DFT-r2SCAN run on Mn5V4Zr (P4/mmm) finished: reflectance (450 nm) = 48 %, reflectance (550 nm) = 47 %, reflectance (633 nm) = 49 %, reflectance (650 nm) = 49 %
r2SCAN with HSE06 band edges run on MgZn2Se3 (Cc), N on Se's site, site 4a at 0.37 0.41 0.12, in the growth that favours it most (remark: further charges may be stable) finished: formation energy with Fermi level in mid gap = 1.62 eV
DFT-HSE06 run on barium copper sulfide fluoride (P4/nmm), H interstitial defect finished: transition level above valence band (+1/-1) = 1.45 eV, transition level below conduction band (+1/-1) = 1.32 eV
DFT-r2SCAN run on PtRh3Si4Y2 (P-4m2) finished: states at the Fermi level per eV per atom of its element (Y 4d) = 0.55, states at the Fermi level per eV per atom of its element (Rh 4d) = 0.34, states at the Fermi level per eV per atom of its element (Pt 5d) = 0.20, states at the Fermi level per eV per atom of its element (Si 3p) = 0.28
DFT-r2SCAN run on Ag3S8V4 (Cm) finished: bulk over shear modulus = 2.50, longitudinal sound speed = 4.86 km/s, transverse sound speed = 2.49 km/s, mean sound speed = 2.78 km/s, Debye temperature = 312 K, minimum lattice thermal conductivity = 0.78 W/(m K)
DFT-r2SCAN run on BaMgO2 (P3121), (10-10) slab finished: surface energy = 1.05 J/m2
DFT-r2SCAN run on Mn9NbZr2 (R-3m) finished: calculated band gap = 0.00 eV
DFT-r2SCAN run on Au4Ba2Ge3In (P-4m2) finished: colour CIELAB (L*) = 76, colour CIELAB (a*) = 1, colour CIELAB (b*) = 2, colour CIELAB (C*) = 2